Task: estimate the DFT (PBE) result for MnP-type PdSi in Pnma.
Answer: cell volume V 120.4 Å³ and number of atoms in the cell 8

Task: estimate the PBE+U result for Cs2 Na4 Ni2 O5 in P4<sub>2</sub>/mnm.
Answer: volume of the unit cell (Z = 2) 452.9 Å³ and volume per atom 17.42 Å³

Q: What does DFT (PBEsol) give for Bi2 O2 Se1 in I4/mmm?
A: The unit cell volume (Z = 2) is 182.3 Å³.

Task: estimate the r2SCAN meta-GGA result for Hf3 Mn1 V8 in P-4m2.
Answer: unit cell volume (Z = 1) 192.7 Å³ and volume per atom 16.06 Å³

Task: estimate the r²SCAN+SOC result for In1 Sc1 Y1 Zn1 in P4<sub>2</sub>/mmc.
Answer: cell volume (Z = 2) 181.6 Å³

Q: What does PET-OMat-S (machine-learned potential) give for TiSiC2 in R3m?
A: The unit cell volume (hexagonal axes) is 143.2 Å³, the number of formula units Z is 3 and the volume per atom is 11.93 Å³.

Task: estimate the DFT (PBEsol) result for ordered Ba<sub>0.5</sub>Sr<sub>0.5</sub>TaO<sub>3</sub> in Amm2.
Answer: conventional cell volume 265.1 Å³, number of atoms in the cell 20 and volume per atom 13.26 Å³

Task: estimate the DFT (PBE) result for Ga7 Ni3 Pr2 Si2 in Cmcm.
Answer: unit-cell volume (56 atoms) 938.0 Å³

Task: estimate the r2SCAN meta-GGA result for Cd5 Ni3 Sr1 in I4mm.
Answer: conventional cell volume (18 atoms) 349.0 Å³

Q: What does MACE-MPA-0 (machine-learned potential) give for Li3 Se2 Te2 V1 in Cmm2?
A: The unit cell volume is 532.4 Å³ and the number of atoms in the cell is 16.

Task: estimate the r²SCAN+rVV10 result for B1 Bi1 O3 in Cc.
Answer: conventional cell volume 252.8 Å³ and number of atoms in the cell 20

Q: What does r²SCAN+U give for Co2 La3 O9 Sc1 in P-3m1?
A: The unit cell volume (Z = 1) is 173.7 Å³ and the volume per atom is 11.58 Å³.

Q: What does r²SCAN+rVV10 give for CaRh2Sn2 in Fmmm?
A: The volume of the unit cell (Z = 4) is 428.0 Å³.

Task: estimate the SevenNet-l3i5 (machine-learned potential) result for Ge1 Te4 Zr1 in Cmc2<sub>1</sub>.
Answer: unit-cell volume (24 atoms) 769.0 Å³

Q: What does r2SCAN meta-GGA give for Ge1 Mn1 Sc1 in P4/nmm (remark: doubtful)?
A: The cell volume V (Z = 2) is 107.1 Å³.

Task: estimate the r2SCAN meta-GGA result for Ti6AlGeN2 in Fm-3m.
Answer: volume of the unit cell (Z = 4) 554.4 Å³

Q: What does r2SCAN meta-GGA give for Ge4 Mn3 Sr2 Zn1 in P-4m2?
A: The volume of the conventional unit cell is 202.7 Å³, the number of atoms in the cell is 10 and the volume per atom is 20.27 Å³.

Q: What does r2SCAN meta-GGA give for As1 Ni1 O3 in Pnma (remark: not the ground state; doubtful: the cells may be in different spin or electronic states, so their differences needn't come from the stated change)?
A: The volume of the conventional unit cell (Z = 4) is 209.8 Å³.

Task: estimate the HSE06+D3 result for Pb2Sb3O9Cl in R-3.
Answer: unit-cell volume (hexagonal axes) 1464 Å³, number of formula units Z 6 and volume per atom 16.27 Å³

Q: What does DFT (PBE) give for Mo1 N2 Nb1 in P4/mmm?
A: The volume of the conventional unit cell is 42.46 Å³ and the number of atoms in the cell is 4.

Task: estimate the HSE06 hybrid DFT result for LaCu2Au in P4/mmm.
Answer: conventional cell volume (4 atoms) 84.05 Å³

Task: estimate the r2SCAN meta-GGA result for B3 Mo1 V1 in Cmcm.
Answer: unit cell volume 176.2 Å³ and number of atoms in the cell 20

Task: estimate the PET-OMat-S (machine-learned potential) result for Al1 Ga1 In2 Sb4 in P1.
Answer: unit cell volume 530.8 Å³, number of formula units Z 2 and volume per atom 33.18 Å³

Q: What does DFT (PBEsol) give for Y6Co4NiPd in I4/mmm?
A: The unit cell volume is 445.0 Å³, the number of atoms in the cell is 24 and the volume per atom is 18.54 Å³.

Task: estimate the PET-MAD-S 1.6 (machine-learned potential) result for Bi1 Mo1 P3 W1 in Cm.
Answer: cell volume V (12 atoms) 204.7 Å³

Q: What does r2SCAN meta-GGA give for Nb1 O6 Sr2 Zr1 in P2<sub>1</sub>/c?
A: The volume of the conventional unit cell is 269.8 Å³ and the number of atoms in the cell is 20.

Task: estimate the r2SCAN meta-GGA result for Cd2 Hg1 Mg2 Te6 Zn1 in Cm.
Answer: unit cell volume (24 atoms) 807.7 Å³ and volume per atom 33.65 Å³

Q: What does r²SCAN+rVV10 give for As1 K1 Ru1 in P4/nmm?
A: The conventional cell volume (6 atoms) is 135.5 Å³.

Q: What does DFT (PBEsol) give for Al1 Sr2 Zn3 in P-6m2?
A: The unit cell volume (6 atoms) is 146.6 Å³ and the volume per atom is 24.44 Å³.

Task: estimate the r²SCAN+U result for Ba4Mo2ReO12 in R-3m.
Answer: cell volume V (hexagonal axes, Z = 3) 791.2 Å³

Q: What does r2SCAN meta-GGA give for NaTlHfF6 in P4/nmm?
A: The unit-cell volume (18 atoms) is 319.7 Å³.

Q: What does r2SCAN meta-GGA give for Sr2SnTiO6 in Pmm2?
A: The volume of the conventional unit cell (10 atoms) is 127.7 Å³.